DFT results

Formula & Space group & Functional & Result \\
\hline
RbSrCl3 & Pm-3m & r2SCAN+rVV10 & shear modulus 11.1 GPa; Young's modulus 28.9 GPa; Poisson ratio 0.30; density 2.63 g/cm³; hydrostatic bulk modulus 24.3 GPa; universal anisotropy index 4.0 \\
YSc₃Te₂ & C2/m & hybrid DFT (HSE06) & calculated band gap 0.00 eV \\